Computed values

formula & space group & system & functional & remark & result \\
\hline
CP$_{2}$Sc$_{6}$Se$_{3}$ (001) surface & C2/m & Sc-terminated, with Se beneath and, on the other side, P-terminated, with Sc beneath & r²SCAN & - & mean specific surface energy 1.60 J/m2; directionally averaged mean tensile surface stress f 0.6 N/m \\
O$_{6}$Pb$_{2}$TiZr & R3m & - & r²SCAN & signs depend on the cell's orientation & second harmonic generation (SHG) coefficient d$_{33}$ -14.8 pm/V; second harmonic generation (SHG) coefficient d$_{22}$ 6.59 pm/V; second harmonic generation (SHG) coefficient d$_{31}$ -1.79 pm/V \\
NiS$_{4}$Ti$_{2}$ & C2/m & - & r²SCAN & without LO-TO splitting & top zone-centre optical mode 389 cm-1 \\
Ag$_{2}$GeMgS$_{4}$ & Pc & - & HSE & - & enthalpy of formation -0.7 eV per atom \\
Br$_{6}$RbU & R$\bar{3}$ & - & r2SCAN+rVV10 & - & net magnetic moment μ 0.0 Bohr magnetons per atom \\
AgY$_{2}$Zn$_{16}$ & R3m & - & r²SCAN & - & reflectivity for light of wavelength 450 nm 64 %; reflectivity for light of wavelength 550 nm 57 %; reflectivity for light of wavelength 633 nm 55 %; reflectivity for light of wavelength 650 nm 56 % \\
In$_{2}$YZn$_{9}$ & R$\bar{3}$m & - & r²SCAN & - & mean atomic volume 17 A^3/atom \\
Cu$_{5}$O$_{4}$ & P4/mbm & - & r2SCAN+U & - & bulk modulus 148 GPa \\
W2MoS2Se2Te2 & P3m1 & - & SevenNet-0+D3(BJ) (machine-learned potential) & - & mean atomic volume 21 A^3/atom \\
Ga$_{7}$MgSr$_{2}$ & C222 & - & PET-MAD-S 1.6 (machine-learned potential) & - & Debye temperature from elastic wave velocities 296.0 K \\
WInO4 & C2/m & - & PET-OMat-S (machine-learned potential) & doubtful: it relaxed to a cell whose proportions differ from the given one's by over 8% & Debye temperature from elastic wave velocities 442.9 K \\
antifluorite PRh$_{2}$ (100) surface & - & terminated by a half layer of P, with 2 Rh beneath & r²SCAN & - & tensile surface stress τ averaged over in-plane directions 0.4 N/m \\